Simulation summary

NbOsSb (No. 216), element: Sb by PBEsol, harmonic → ratio of upper to lower edge frequency of the lowest phonon band gap (PBEsol, 1 if no gap) 1, zero-point vibrational energy calculated with PBEsol 31.8 meV atom⁻¹, vibrational entropy at 298 K (PBEsol) 96.3 J/(mol K), Sb-projected mean phonon frequency from PBEsol 166 cm^-1, Sb-sublattice mean force constant with the PBEsol functional 216 N/m, PBEsol rms displacement of Sb along one axis at 0 K 0.031 Å
Cs2RbAlF6 (No. 225) by PBEsol, harmonic → ratio of upper to lower edge frequency of the lowest phonon band gap (PBEsol, 1 if no gap) 1.05, zero-point vibrational energy calculated with PBEsol 40.9 meV atom⁻¹, vibrational entropy at 298 K (PBEsol) 341 J/(mol K)
Li2GeWO6 (No. 146) by PBEsol, harmonic → ratio of upper to lower edge frequency of the lowest phonon band gap (PBEsol, 1 if no gap) 1.06, zero-point vibrational energy calculated with PBEsol 72.8 meV atom⁻¹, vibrational entropy at 298 K (PBEsol) 164 J/(mol K), harmonic C_v(298 K) from PBEsol 184 J/(mol K)
Li2RhPb (F-43m) by PBEsol, harmonic → ratio of upper to lower edge frequency of the lowest phonon band gap (PBEsol, 1 if no gap) 1.13, zero-point vibrational energy calculated with PBEsol 39.1 meV atom⁻¹, vibrational entropy at 298 K (PBEsol) 127.2 J/(mol K)
CaPt (No. 221) by PBEsol, harmonic → ratio of upper to lower edge frequency of the lowest phonon band gap (PBEsol, 1 if no gap) 1.79, zero-point vibrational energy calculated with PBEsol 23.8 meV atom⁻¹, vibrational entropy at 298 K (PBEsol) 85.2 J/(mol K)
TiTaH4 (No. 141), element: H by PBEsol, harmonic → ratio of upper to lower edge frequency of the lowest phonon band gap (PBEsol, 1 if no gap) 1.11, zero-point vibrational energy calculated with PBEsol 171.1 meV atom⁻¹, vibrational entropy at 298 K (PBEsol) 67.8 J/(mol K), H-projected mean phonon frequency from PBEsol 1289 cm^-1, H-sublattice mean force constant with the PBEsol functional 99 N/m
NiSiSe (No. 29) by PBEsol, harmonic → ratio of upper to lower edge frequency of the lowest phonon band gap (PBEsol, 1 if no gap) 1.12, zero-point vibrational energy calculated with PBEsol 44.2 meV atom⁻¹, vibrational entropy at 298 K (PBEsol) 74.7 J/(mol K)
Rb2ZrPdAs2 (P42/nmc) by PBEsol, harmonic → ratio of upper to lower edge frequency of the lowest phonon band gap (PBEsol, 1 if no gap) 1.11, zero-point vibrational energy calculated with PBEsol 22.6 meV atom⁻¹, vibrational entropy at 298 K (PBEsol) 251.4 J/(mol K), harmonic C_v(298 K) from PBEsol 144.6 J/(mol K)
B2 ScPt (Pm-3m), at: M by PBEsol, harmonic → ratio of upper to lower edge frequency of the lowest phonon band gap (PBEsol, 1 if no gap) 1.61, zero-point vibrational energy calculated with PBEsol 24.4 meV atom⁻¹, vibrational entropy at 298 K (PBEsol) 86.8 J/(mol K), harmonic C_v(298 K) from PBEsol 47.6 J/(mol K), lowest phonon frequency at the M point (PBEsol, negative values denote imaginary modes) 31 cm^-1
KIn(CN2)2 (No. 12) by PBEsol, harmonic → ratio of upper to lower edge frequency of the lowest phonon band gap (PBEsol, 1 if no gap) 1.66, zero-point vibrational energy calculated with PBEsol 97.5 meV atom⁻¹, vibrational entropy at 298 K (PBEsol) 163.2 J/(mol K), harmonic C_v(298 K) from PBEsol 138.4 J/(mol K)
LuNi4P2 (No. 136) by PBEsol, harmonic → ratio of upper to lower edge frequency of the lowest phonon band gap (PBEsol, 1 if no gap) 1.08, zero-point vibrational energy calculated with PBEsol 41.6 meV atom⁻¹, vibrational entropy at 298 K (PBEsol) 188.3 J/(mol K), harmonic C_v(298 K) from PBEsol 156.8 J/(mol K)
ReRuOs2 (No. 25), element: Ru by PBEsol, harmonic → ratio of upper to lower edge frequency of the lowest phonon band gap (PBEsol, 1 if no gap) 1, zero-point vibrational energy calculated with PBEsol 32.5 meV atom⁻¹, vibrational entropy at 298 K (PBEsol) 123.2 J/(mol K), Ru-projected mean phonon frequency from PBEsol 214 cm^-1, Ru-sublattice mean force constant with the PBEsol functional 281 N/m, PBEsol rms displacement of Ru along one axis at 0 K 0.0286 Å
TiGe2O6 (No. 162) by PBEsol, harmonic → ratio of upper to lower edge frequency of the lowest phonon band gap (PBEsol, 1 if no gap) 1, zero-point vibrational energy calculated with PBEsol 76.3 meV atom⁻¹, vibrational entropy at 298 K (PBEsol) 131.4 J/(mol K), harmonic C_v(298 K) from PBEsol 161.1 J/(mol K)
Ti2SnAs (No. 187), element: Sn by PBEsol, harmonic → ratio of upper to lower edge frequency of the lowest phonon band gap (PBEsol, 1 if no gap) 1.09, zero-point vibrational energy calculated with PBEsol 34.3 meV atom⁻¹, vibrational entropy at 298 K (PBEsol) 125.2 J/(mol K), harmonic C_v(298 K) from PBEsol 92.4 J/(mol K), Sn-projected mean phonon frequency from PBEsol 115 cm^-1, PBEsol rms displacement of Sn along one axis at 298 K 0.083 Å
BaSnH (No. 63) by PBEsol, harmonic → ratio of upper to lower edge frequency of the lowest phonon band gap (PBEsol, 1 if no gap) 1.32, zero-point vibrational energy calculated with PBEsol 55.1 meV atom⁻¹, vibrational entropy at 298 K (PBEsol) 103.8 J/(mol K)
Ti3CdB4 (No. 166) by PBEsol, harmonic → ratio of upper to lower edge frequency of the lowest phonon band gap (PBEsol, 1 if no gap) 1.36, zero-point vibrational energy calculated with PBEsol 84.7 meV atom⁻¹, vibrational entropy at 298 K (PBEsol) 124.8 J/(mol K), harmonic C_v(298 K) from PBEsol 133.6 J/(mol K)
rock-salt SnP (No. 225) by PBEsol, harmonic → ratio of upper to lower edge frequency of the lowest phonon band gap (PBEsol, 1 if no gap) 1, zero-point vibrational energy calculated with PBEsol 28.9 meV atom⁻¹, vibrational entropy at 298 K (PBEsol) 70.6 J/(mol K), harmonic C_v(298 K) from PBEsol 47.2 J/(mol K)
Cs2PdI2Br4 (No. 139), element: Cs by harmonic phonons (PBEsol, with r²SCAN's Born charges) → ratio of upper to lower edge frequency of the lowest phonon band gap (PBEsol, 1 if no gap) 1.21, zero-point vibrational energy calculated with PBEsol 15.9 meV atom⁻¹, vibrational entropy at 298 K (PBEsol) 479.7 J/(mol K), harmonic C_v(298 K) from PBEsol 219.6 J/(mol K), Cs-projected mean phonon frequency from PBEsol 44 cm^-1, PBEsol rms displacement of Cs along one axis at 298 K 0.208 Å
KGaAl (No. 129) by PBEsol, harmonic → ratio of upper to lower edge frequency of the lowest phonon band gap (PBEsol, 1 if no gap) 1.11, zero-point vibrational energy calculated with PBEsol 25.7 meV atom⁻¹, vibrational entropy at 298 K (PBEsol) 116.4 J/(mol K)
Zr7B10N2 (R-3m) by PBEsol, harmonic → ratio of upper to lower edge frequency of the lowest phonon band gap (PBEsol, 1 if no gap) 1.44, zero-point vibrational energy calculated with PBEsol 85.4 meV atom⁻¹, vibrational entropy at 298 K (PBEsol) 249 J/(mol K)
Mg2OsH6 (Fm-3m), element: H by PBEsol, harmonic → ratio of upper to lower edge frequency of the lowest phonon band gap (PBEsol, 1 if no gap) 1.42, zero-point vibrational energy calculated with PBEsol 147.5 meV atom⁻¹, vibrational entropy at 298 K (PBEsol) 114.3 J/(mol K), harmonic C_v(298 K) from PBEsol 115.2 J/(mol K), H-projected mean phonon frequency from PBEsol 1093 cm^-1, PBEsol rms displacement of H along one axis at 298 K 0.170 Å
IrSbAs (No. 14) by PBEsol, harmonic → ratio of upper to lower edge frequency of the lowest phonon band gap (PBEsol, 1 if no gap) 1.06, zero-point vibrational energy calculated with PBEsol 32.5 meV atom⁻¹, vibrational entropy at 298 K (PBEsol) 95.4 J/(mol K)
ZrGe (No. 225) by PBEsol, harmonic → ratio of upper to lower edge frequency of the lowest phonon band gap (PBEsol, 1 if no gap) 1, zero-point vibrational energy calculated with PBEsol 33.7 meV atom⁻¹, vibrational entropy at 298 K (PBEsol) 61.6 J/(mol K), harmonic C_v(298 K) from PBEsol 46.6 J/(mol K)
PdAu4 (I4/m), element: Au by PBEsol, harmonic → ratio of upper to lower edge frequency of the lowest phonon band gap (PBEsol, 1 if no gap) 1, zero-point vibrational energy calculated with PBEsol 19.6 meV atom⁻¹, vibrational entropy at 298 K (PBEsol) 220.0 J/(mol K), Au-projected mean phonon frequency from PBEsol 99 cm^-1, Au-sublattice mean force constant with the PBEsol functional 129 N/m, PBEsol rms displacement of Au along one axis at 0 K 0.032 Å